Calculated properties

Task: estimate the r2SCAN+rVV10 result for EuBi3O4Br4 (P4mm).
Answer: unit cell volume 248.6 Å³, number of formula units Z 1 and volume per atom 20.72 Å³

Task: estimate the r2SCAN+rVV10 result for AcCuSeO6 (P312).
Answer: conventional cell volume 115.9 Å³ and number of formula units Z 1

Task: estimate the MACE-MPA-0 (machine-learned potential) result for W2Co2BP (Pmn21).
Answer: volume of the conventional unit cell (12 atoms) 132.7 Å³ and volume per atom 11.06 Å³

Q: What does non-SCC DFTB (tight binding) give for orthorhombic SiO2 (Pna2_1)?
A: The unit cell volume is 167.2 Å³, the number of atoms in the cell is 12 and the volume per atom is 13.94 Å³.

Q: What does DFT-PBE give for rhombohedral indium aluminum oxide InAlO3 (R32)?
A: The unit cell volume (hexagonal axes) is 327.0 Å³ and the number of formula units Z is 6.

Task: estimate the DFT-r2SCAN result for In4As3Bi (P-43m).
Answer: unit cell volume 246.7 Å³, number of atoms in the cell 8 and volume per atom 30.84 Å³

Task: estimate the CHGNet 0.3.0 (machine-learned potential) result for N-Nb2O5 (C2/m).
Answer: volume of the conventional unit cell 1660 Å³ and number of atoms in the cell 112

Task: estimate the DFT-PBEsol result for Ag2AuSn (F-43m).
Answer: unit cell volume (Z = 4) 295.6 Å³

Task: estimate the MACE-MPA-0 (machine-learned potential) result for AgMnO2 (Cmcm).
Answer: conventional cell volume (Z = 4) 214.8 Å³

Task: estimate the PBEsol+D3(BJ) result for cubic In (Im-3m).
Answer: unit cell volume 48.44 Å³ and number of atoms in the cell 2

Q: What does SevenNet-l3i5+D3(BJ) (machine-learned potential) give for monoclinic In6Te5S (Cm)?
A: The volume of the conventional unit cell (Z = 2) is 720.3 Å³ and the volume per atom is 30.01 Å³.

Task: estimate the DFT-r2SCAN result for cubic cesium sodium indium hydride Cs2NaInH6 (Fm-3m).
Answer: volume of the conventional unit cell (Z = 4) 694.2 Å³ and volume per atom 17.36 Å³

Q: What does PET-OMAD-S (machine-learned potential) give for orthorhombic RbCsGeBrI5 (Imm2)?
A: The unit-cell volume is 690.6 Å³ and the number of formula units Z is 2.

Task: estimate the DFT (LDA) result for tetragonal strontium hafnium titanium oxide Sr2HfTiO6 (I4/m).
Answer: volume of the unit cell 245.9 Å³ and number of formula units Z 2

Q: What does PET-OMAD-S (machine-learned potential) give for orthorhombic strontium magnesium zinc germanide SrMgZnGe2 (F222)?
A: The volume of the unit cell is 424.0 Å³ and the number of formula units Z is 4.

Q: What does DFT-r2SCAN give for Ba2Pd4ZnGe3 (P-4m2)?
A: The unit cell volume is 210.0 Å³ and the number of atoms in the cell is 10.

Q: What does rigid-ion Morse (force field) give for Ca2Zr3O8 (C2/m)?
A: The conventional cell volume is 380.8 Å³, the number of atoms in the cell is 26 and the volume per atom is 14.65 Å³.

Q: What does DFT-PBE give for CdIn2Se4 (C2)?
A: The cell volume is 425.9 Å³ and the number of formula units Z is 2.

Q: What does MACE-MPA-0 (machine-learned potential) give for Bi3SbGe2O10 (P1)?
A: The unit-cell volume (Z = 1) is 245.3 Å³.

Task: estimate the r2SCAN+SOC result for tetragonal BiSc4Sb3Te4 (I4mm).
Answer: volume of the conventional unit cell 671.3 Å³ and number of atoms in the cell 24

Task: estimate the DFT-PBEsol result for ScMoN3 (Ama2).
Answer: volume of the conventional unit cell (20 atoms) 257.0 Å³

Task: estimate the DFT-r2SCAN result for Ba(BF4)F (Pmn21).
Answer: unit cell volume (Z = 2) 190.0 Å³ and volume per atom 13.57 Å³

Task: estimate the DFT-r2SCAN result for monoclinic CdZnIr4Mg6Si4 (Cm).
Answer: conventional cell volume 524.7 Å³ and number of formula units Z 2

Q: What does DFT-r2SCAN give for trigonal calcium silver selenide CaAg2Se2 (P-3m1)?
A: The conventional cell volume is 115.8 Å³, the number of formula units Z is 1 and the volume per atom is 23.15 Å³.